When hexagonal CdKBO3 in P63/mmc is calculated with HSE06, the calculated bandgap energy is 4.02 eV.
When monoclinic SnTiSr2O6 in C2/m is calculated with GW (G0W0 from r2SCAN), the calculated bandgap energy is 5.25 eV.